formula  symmetry  theory  result
Cr$_{5}$Mo$_{4}$Fe intermetallic  P4/mmm  PBEsol  unit cell volume (Z = 1) 128.9 Å³; volume per atom 12.89 Å³
Al$_{4}$NP$_{3}$  P-4m2  SevenNet-l3i5+D3(BJ) (machine-learned potential)  unit cell volume (Z = 1) 134.7 Å³
titanium silicide (Ti$_{2}$Si)  P4/nmm  PET-OMat-S (machine-learned potential)  unit cell volume 94.57 Å³; number of atoms in the cell 6; volume per atom 15.76 Å³
Hg3BeSe4  I-42m  r2SCAN+rVV10  cell volume V (16 atoms) 405.3 Å³
aluminum gallium zinc oxide (AlGaZnO$_{4}$)  R3m  PET-OMat-S (machine-learned potential)  volume of the conventional unit cell (hexagonal axes) 224.6 Å³; number of formula units Z 3
NiV2O6  C2/c  r2SCAN+U  unit-cell volume 472.0 Å³; number of atoms in the cell 36
BaMgSiO4  P63  PBE  volume of the conventional unit cell 217.4 Å³; number of atoms in the cell 14
MoCu intermetallic  P4/mmm  r2SCAN  volume of the conventional unit cell 27.13 Å³; number of formula units Z 1